Q: What does r²SCAN give for BLi (C2/m)?
A: The mass per unit volume is 1.40 g/cm3, the cohesive energy Ec is 3.91 eV per atom and the Fermi-level density of states is 0.149 per eV per atom.

Task: estimate the r²SCAN result for LiMnPdSi (F-43m).
Answer: mass per unit volume 6.15 g/cm3, cohesive energy Ec 3.86 eV per atom and Fermi-level density of states 0.223 per eV per atom

Task: estimate the r2SCAN+U result for Fe2O4V (R3m).
Answer: mass per unit volume 4.97 g/cm3 and E_compound − E_competing phases 49 meV/atom

Task: estimate the r²SCAN result for MgIr2Be2 (I4/mmm).
Answer: mass per unit volume 10.43 g/cm3, cohesive energy Ec 5.07 eV per atom and Fermi-level density of states 0.24 per eV per atom

Q: What does r²SCAN give for RhSr2 (Fm-3m)?
A: The mass per unit volume is 4.77 g/cm3, the E_compound − E_competing phases is 94 meV/atom, the cohesive energy Ec is 3.12 eV per atom and the Fermi-level density of states is 1.11 per eV per atom.

Task: estimate the r²SCAN result for Al2Pd2Sr (I4/mmm).
Answer: mass per unit volume 5.72 g/cm3, E_compound − E_competing phases 58 meV/atom, cohesive energy Ec 4.16 eV per atom and Fermi-level density of states 0.51 per eV per atom

Task: estimate the GGA-PBEsol result for Y2B3C5 (Amm2).
Answer: mass per unit volume 4.58 g/cm3 and Fermi-level density of states 0.19 per eV per atom

Q: What does r2SCAN+U+rVV10 give for AsCl5Mn4 (Pmm2)?
A: The mass per unit volume is 3.35 g/cm3 and the E_compound − E_competing phases is 98 meV/atom.

Task: estimate the r2SCAN+U result for grattarolaite (Fe3O7P).
Answer: mass per unit volume 4.03 g/cm3 and E_compound − E_competing phases 6 meV/atom
Experiment gives Fe3O7P (R3m) a density of 4.06 g/cm³ (single crystal, 298 K, X-ray diffraction).

Q: What does r²SCAN give for LiPt (P-6m2)?
A: The mass per unit volume is 12.34 g/cm3, the cohesive energy Ec is 4.27 eV per atom and the Fermi-level density of states is 0.28 per eV per atom.

Q: What does r2SCAN+rVV10 give for orthorhombic Br3CsSn?
A: The mass per unit volume is 4.30 g/cm3, the E_compound − E_competing phases is 0 meV/atom and the cohesive energy Ec is 3.09 eV per atom.

Q: What does r²SCAN give for Ca2Na2O5Th (C2/m)?
A: The mass per unit volume is 5.06 g/cm3, the E_compound − E_competing phases is 17 meV/atom and the cohesive energy Ec is 5.62 eV per atom.

Q: What does GGA-PBE give for Ga6MnSc2 (Fm-3m)?
A: The mass per unit volume is 5.97 g/cm3, the E_compound − E_competing phases is 47 meV/atom, the cohesive energy Ec is 3.49 eV per atom and the Fermi-level density of states is 0.30 per eV per atom.

Task: estimate the r2SCAN+U result for AlCa2CoO5 (P1).
Answer: mass per unit volume 3.86 g/cm3 and E_compound − E_competing phases 36 meV/atom

Task: estimate the GGA-PBE result for F4KMn (P-1).
Answer: mass per unit volume 2.65 g/cm3 and cohesive energy Ec 4.19 eV per atom

Q: What does GGA-PBE give for B6MoV2 (P6/mmm)?
A: The mass per unit volume is 5.92 g/cm3, the E_compound − E_competing phases is 57 meV/atom, the cohesive energy Ec is 6.65 eV per atom and the Fermi-level density of states is 0.41 per eV per atom.